Computed values

Task: estimate the r²SCAN result for the point defect V(Mo)^{0} in Mo3Gd2O12 (P-42_1m) (site 4e at 0.21 0.71 0.64, Mo-rich).
Answer: unrelaxed defect formation energy 18.02 eV and net magnetic moment change Δμ 2 μB